Computed values

Pd4Sb (I4/m) | r2SCAN | net magnetic moment: 0.00 μB per formula unit
AlPaO4 (I41/a) | r2SCAN | total spin moment: 0.00 μB per formula unit
BaTh2W6Si6C3 (P4/mmm) | r2SCAN | total magnetic moment per formula unit: 0.00 μB
TiGa2Al (P4/mmm) | r2SCAN | magnetic moment: 0.00 μB per formula unit
Tl2PuBr2Cl4 (C2/m) | r2SCAN+U | magnetic moment: 4.00 μB per formula unit
HfRh2Sn2 (I4/mmm) | r2SCAN | total magnetic moment per formula unit: 0.00 μB
LiCo6Ni4 (P-3m1) | r2SCAN (remark: the magnetic order is undecided) | net magnetic moment: 13.14 μB per formula unit
AlB3O6 (I41md) | PBE | net magnetic moment: 0.00 μB per formula unit
Li4ScHf2N5 (P2_1/m) | r2SCAN | total spin moment per formula unit: 0.00 μB
Ho4Pd10Ga21 (C2/m) | r2SCAN (remark: 4f moments left out) | total magnetic moment per formula unit: 0.00 μB
NiPt5Fe2 (I4/mmm) | PBEsol (remark: another spin order may be lower) | total magnetic moment per formula unit: 8.85 μB
PtNi (R-3m) | optB86b-vdW | net magnetic moment: 0.98 μB per formula unit
BaLa2O2 (P-3m1) | r2SCAN | net magnetic moment: 0.00 μB/formula unit
Pu2O2S (P6_3/mmc) | r2SCAN | total magnetic moment per formula unit: 5.0 μB
MnPt4Fe5 (P4/m) | N12 (remark: another spin order may be lower) | net magnetic moment: 18.42 μB/formula unit
AlZrF7 (P21/c) | r2SCAN | magnetic moment: 0.00 μB per formula unit
KFeS2 (C2/c) | HSE06 | magnetic moment: 0.00 μB per formula unit
Li2SrSnTe4 (I-42m) | HSE06+D3 | total spin moment per formula unit: 0.00 μB
VSe2 (R-3m) | PBEsol+SOC | total spin moment: 0.68 μB/formula unit
Sr2Fe4P3Br3 (Amm2) | r2SCAN (remark: another spin order may be lower) | net moment: 12.02 μB/formula unit
CuPbF6 (P-3) | PBEsol (remark: doubtful) | net moment: 0.37 μB/formula unit
C18H12FeN5O3 (P2_1) | r2SCAN+rVV10 | total magnetic moment: 1.00 μB per formula unit
Li2CaTi2N4 (I41/acd) | r2SCAN | total magnetic moment per formula unit: 0.00 μB
Ni3Ga2Ge (P-6m2) | PBEsol | total magnetic moment per formula unit: 0.00 μB
VZr2Se5S (Cm) | HSE12s (remark: doubtful: the run may have ended in a false, metastable or unconverged electronic or spin state; another spin order may be lower) | total magnetic moment per formula unit: 1.52 μB
β-NiMn | WC | total magnetic moment: 4.30 μB/formula unit
NASICON-type NaTi2(PO4)3 | HSE06 | net moment: 0.00 μB/formula unit
WCrB (Pnma) | r2SCAN | net moment per formula unit: 0.00 μB
ZrVO4 (Pc) | HSE06 (remark: another spin order may be lower) | total spin moment per formula unit: 1.00 μB
Zr2MnRu5B2 (P4/mbm) | r2SCAN | magnetic moment: 2.52 μB/formula unit
Ti2Nb4N3I2Cl4 (C2/m) | r2SCAN+D4 | magnetic moment: 0.00 μB/formula unit
LiScFe2Ge2 (Pmn2_1) | r2SCAN | net magnetic moment: 0.00 μB/formula unit